At the r²SCAN level, C8CrNbSi2Ti4 (#6) shows a volume of the unit cell of 196.6 Å³ and a number of atoms in the cell of 16.
At the PET-OMat-S (machine-learned potential) level, PdTe4Zr (#164) shows a volume of the unit cell of 171.3 Å³, a number of atoms in the cell of 6 and a volume per atom of 28.55 Å³.
According to r²SCAN, KBa2IO6 (P21/c) has a volume of the unit cell of 326.6 Å³, a number of formula units Z of 2 and a volume per atom of 16.33 Å³.
According to r2SCAN+U, CoF3 (#68) has a volume of the unit cell of 805.1 Å³ and a number of atoms in the cell of 64.
At the LDA level, Al3As2InN2 (#156) shows a volume of the unit cell (8 atoms) of 135.6 Å³ and a volume per atom of 16.95 Å³.
According to HISS, La4Ga2Pb3Ge3 (C2) has a volume of the unit cell of 653.8 Å³, a number of formula units Z of 2 and a volume per atom of 27.24 Å³.
According to GGA-PBEsol, GeSn2 (#156) has a volume of the unit cell (12 atoms) of 370.2 Å³.
At the HSE06+D3 level, Br2Xe (#139) shows a volume of the unit cell (Z = 2) of 324.4 Å³.
According to r2SCAN+rVV10, Na2AgBi (P4/mmm) has a volume of the unit cell of 98.20 Å³, a number of formula units Z of 1 and a volume per atom of 24.55 Å³.
At the r²SCAN level, AlNaRu3TeTi3 (#119) shows a volume of the unit cell (Z = 4) of 638.6 Å³.
According to GGA-PBEsol, NNb (#109) has a volume of the unit cell (Z = 4) of 85.31 Å³.
According to GFN1-xTB (tight binding), SnGe11 (C222) has a volume of the unit cell of 597.1 Å³ and a number of atoms in the cell of 24.
According to r²SCAN, Cd2S3TeZn2 (#156) has a volume of the unit cell of 196.3 Å³ and a number of formula units Z of 1.
At the r²SCAN level, Al2CuIr (#67) shows a volume of the unit cell (16 atoms) of 212.6 Å³.
According to r2SCAN+D4, GeTe3Ti (#160) has a volume of the unit cell (hexagonal axes, Z = 3) of 420.5 Å³ and a volume per atom of 28.03 Å³.
At the PET-OMat-S (machine-learned potential) level, VWB2 (Amm2) shows a volume of the unit cell of 78.31 Å³, a number of formula units Z of 2 and a volume per atom of 9.789 Å³.